Calculated properties

| Crystal | Symmetry | Method | Remark | Total spin moment [μB per formula unit] |
|---|---|---|---|---|
| tetragonal Co1 Fe2 Ni4 Pd1 | P4/mmm, no. 123 | DFT-LDA | another spin order may be lower | 9.99 |
| Tl2Se | P-3m1 | HSEsol | - | 0.00 |
| hexagonal Ga2 Th1 | P6/mmm, no. 191 | DFT (r2SCAN) | - | 0.00 |
| cubic Ba1 Si2 Te5 | Fd-3m, no. 227 | DFT (r2SCAN) | - | 0.00 |